Simulation summary

trigonal Na3TlCl6 [No. 163]
functional: r2SCAN+rVV10
mean net atomic charge of Na from Bader analysis: 0.89 e
mean net atomic charge of Tl from Bader analysis: 1.39 e
mean net atomic charge of Cl from Bader analysis: -0.67 e

rhombohedral MnPd4Al3 [No. 166]
functional: r²SCAN
total magnetic moment per atom: 0.55 μ_B/atom

wurtz-kesterite Ag2ZnSiS4, fluorine dopant on a sulfur site (FS), 2a site at (0.82, 0.34, 0.72)
functional: r2SCAN with HSE06 band edges
(+/-) charge transition level above the VBM: 2.38 eV
(+/-) charge transition level below the CBM: 0.57 eV

orthorhombic Mg2ZnO3 [No. 71], 2 GPa
functional: r²SCAN
average lattice thermal conductivity at 300 K: 21.24 W m⁻¹ K⁻¹
κl,avg (300 K, no isotope scattering): 21.86 W m⁻¹ K⁻¹

Zr2(CN2)N2 [Immm]
functional: r²SCAN
calculated bandgap energy: 2.26 eV

tetragonal BaCuSi [No. 129]
functional: rVV10
DOS within ~0.2 eV of EF: 0.544 states/eV per atom

I4/mmm SrO2(001) on I4/mmm Ba4Sb2O(001)
functional: r2SCAN+rVV10 with HSE06 band edges
valence-band edge of the film above that of the substrate: -2.79 eV
conduction-band edge of the film above that of the substrate: 0.96 eV

L10 MnPt
functional: r2SCANh
remark: in its own antiferromagnetic order
total magnetic moment per atom: 0.00 μ_B/atom

monoclinic Cs2AuZnO [No. 11]
functional: r2SCAN+rVV10
Cs 5p electron count per atom (filled states): 5.9
EF-referenced center of mass of the occupied Cs 5p partial DOS: -9.93 eV
Au 5d electron count per atom (filled states): 9.9
EF-referenced center of mass of the occupied Au 5d partial DOS: -4.42 eV
Zn 3d electron count per atom (filled states): 9.9
EF-referenced center of mass of the occupied Zn 3d partial DOS: -7.22 eV

monoclinic Fe5Ni7 [No. 12]
functional: r²SCAN
shear modulus μ: 67 GPa
Young's modulus (Y): 181 GPa

monoclinic K2SnHfSe4 [No. 10], indium dopant on a tin site (InSn), 1 of 4 replaced
functional: r²SCAN
substitution energy E_sub: -0.10 eV

orthorhombic Ca3PbTe4 [No. 47]
functional: HSE06
calculated Eg (direct): 2.14 eV

monoclinic C4H6O3 [No. 14]
functional: r2SCAN+rVV10
energy above the hull (EAH): 227 meV per atom
cohesive energy (E_coh): 4.62 eV/atom
D_calc: 1.58 g/cm³

BaSrCoWO6 [R3m]
functional: HSE06
calculated bandgap energy: 3.18 eV

tetragonal CuGaI4 [No. 82]
functional: r2SCAN+rVV10
occupied I 5p band centre relative to the VBM: -2.53 eV

(110)-oriented monoclinic Cs2AgTaTe4 surface [No. 5]
functional: r2SCAN+rVV10
γ_surf: 0.20 J/m²